TaSbS2 (space group P-6m2, hexagonal); r2SCAN; density of states within about 0.2 eV of the Fermi energy 0.246 states/eV per atom
HfTiWC2 (space group R3m, rhombohedral), fixed HfVWC2 cell; PBE+rVV10L; density of states within about 0.2 eV of the Fermi energy 0.342 states/eV per atom
AuInBi (space group P4/nmm), on the lattice of AuInSb; LDA; density of states within about 0.2 eV of the Fermi energy 0.380 states/eV per atom
hexagonal NbB2; rev-vdW-DF2; density of states within about 0.2 eV of the Fermi energy 0.345 states/eV per atom; average Fermi velocity 8.159 10⁵ m/s
CoAuAs4 (space group C2/m, monoclinic); rev-vdW-DF2; density of states within about 0.2 eV of the Fermi energy 0.519 states/eV per atom
TaNbC2 (space group P-3m1, trigonal); PBE; density of states within about 0.2 eV of the Fermi energy 0.440 states/eV per atom; average Fermi velocity 4.238 10⁵ m/s
LiRuAl2 (space group Fm-3m); PBEsol; density of states within about 0.2 eV of the Fermi energy 0.382 states/eV per atom; average Fermi velocity 7.327 10⁵ m/s; G_Hill 65.14 GPa; polycrystalline Young's modulus (Hill) 167.7 GPa; C11 172.8 GPa; C12 110.9 GPa
B2 CoAl (space group Pm-3m), at 5 GPa; PW91; density of states within about 0.2 eV of the Fermi energy 0.426 states/eV per atom; average Fermi velocity 3.190 10⁵ m/s